Q: What does r2SCAN+U give for CrRuO4 (Cmmm, no. 65)?
A: The states at the Fermi level per eV per atom of its element (Cr 3d) is 0.47, the states at the Fermi level per eV per atom of its element (Ru 4d) is 0.69 and the states at the Fermi level per eV per atom of its element (O 2p) is 0.21.

Task: estimate the r²SCAN result for LaPd2In2 (I4/mmm, no. 139).
Answer: states at the Fermi level per eV per atom of its element (La 5d) 0.89, states at the Fermi level per eV per atom of its element (La 4f) 0.14, states at the Fermi level per eV per atom of its element (Pd 4d) 0.28, states at the Fermi level per eV per atom of its element (In 5s) 0.071 and states at the Fermi level per eV per atom of its element (In 5p) 0.65

Task: estimate the r²SCAN result for ZrRu3B (Pm-3m, no. 221).
Answer: states at the Fermi level per eV per atom of its element (Zr 4d) 0.12, states at the Fermi level per eV per atom of its element (Ru 4d) 0.55 and states at the Fermi level per eV per atom of its element (B 2p) 0.12

Q: What does r²SCAN give for Gd3Os4Ge13 (Pm-3n, no. 223)?
A: The states at the Fermi level per eV per atom of its element (Gd 5d) is 0.30, the states at the Fermi level per eV per atom of its element (Gd 4f) is 0.059, the states at the Fermi level per eV per atom of its element (Os 5d) is 0.50, the states at the Fermi level per eV per atom of its element (Ge 4s) is 0.029 and the states at the Fermi level per eV per atom of its element (Ge 4p) is 0.26.

Q: What does r²SCAN give for Ca4Pt3 (R-3m)?
A: The states at the Fermi level per eV per atom of its element (Ca 3d) is 0.27 and the states at the Fermi level per eV per atom of its element (Pt 5d) is 0.091.

Q: What does r²SCAN give for Sc2Ga (P63/mmc)?
A: The states at the Fermi level per eV per atom of its element (Sc 3d) is 1.08, the states at the Fermi level per eV per atom of its element (Ga 4s) is 0.005 and the states at the Fermi level per eV per atom of its element (Ga 4p) is 0.14.

Q: What does r²SCAN give for VRhIrZn (F-43m, no. 216)?
A: The states at the Fermi level per eV per atom of its element (V 3d) is 1.91, the states at the Fermi level per eV per atom of its element (Rh 4d) is 0.71, the states at the Fermi level per eV per atom of its element (Ir 5d) is 0.55 and the states at the Fermi level per eV per atom of its element (Zn 3d) is 0.010.

Q: What does r²SCAN give for V2CrNi6 (C2/m, no. 12)?
A: The states at the Fermi level per eV per atom of its element (V 3d) is 1.05, the states at the Fermi level per eV per atom of its element (Cr 3d) is 0.88 and the states at the Fermi level per eV per atom of its element (Ni 3d) is 0.65.